Simulation summary

According to PBEsol, cubic NiW2 [Fm-3m] has a unit cell volume (Z = 4) of 186.4 Å³.

At the LDA level, tetragonal Cu2GaBS4 [I-42m] shows a cell volume V of 249.6 Å³ and a number of formula units Z of 2.

At the r²SCAN+D4 level, rhombohedral La2CCl2 [R-3m] shows a unit-cell volume (hexagonal axes, Z = 3) of 396.4 Å³.

According to r2SCAN, Co3PdGe4 [C2/m] has a cell volume V (Z = 2) of 219.0 Å³.

According to r2SCAN, orthorhombic LaMg14Ni [Amm2] has a unit cell volume of 734.4 Å³ and a number of formula units Z of 2.

At the PBE level, monoclinic Nb3As3I2Br [Cm] shows a unit-cell volume of 460.4 Å³ and a number of formula units Z of 2.

According to r²SCAN+rVV10, rock-salt HfN [Fm-3m] has a cell volume V (Z = 4) of 91.40 Å³ and a volume per atom of 11.42 Å³.

At the r2SCAN level, orthorhombic K2CuMn2(SH)S3 [Aem2] shows a volume of the conventional unit cell of 826.8 Å³ and a number of atoms in the cell of 40.

According to PBEsol, cubic Ca4TeSe3 [Pm-3m] has a volume of the unit cell of 215.5 Å³ and a number of formula units Z of 1.

According to r2SCAN, orthorhombic Zr3Ni5 [Cmcm] has a unit cell volume (Z = 4) of 472.0 Å³ and a volume per atom of 14.75 Å³.

According to r2SCAN, chalcopyrite CuInSe2 [I-42d] has a unit cell volume (16 atoms) of 393.0 Å³.

According to r2SCAN, CoPt2Zn [I4/mmm] has a volume of the conventional unit cell of 110.9 Å³ and a number of formula units Z of 2.

According to r2SCAN, tetragonal CaCo2SiP [I4mm] has a cell volume (10 atoms) of 141.5 Å³.

According to r²SCAN+rVV10, LaCo2As3 [Cmcm] has a cell volume of 420.7 Å³ and a number of formula units Z of 4.

According to r²SCAN+D3(BJ), monoclinic Se2I [C2/m] has a volume of the conventional unit cell of 378.3 Å³, a number of atoms in the cell of 12 and a volume per atom of 31.52 Å³.

At the r²SCAN+rVV10 level, cubic Cs2AgIrCl6 [Fm-3m] shows a cell volume (Z = 4) of 1036 Å³.